Calculated properties

| Compound | Space group | Theory | Density [g cm⁻³] | Energy relative to competing phases [meV per atom] | Cohesive energy [eV/atom] |
|---|---|---|---|---|---|
| Li2CuCoO4 | P2/m, no. 10 | r2SCAN | 5.04 | 12 | 4.40 |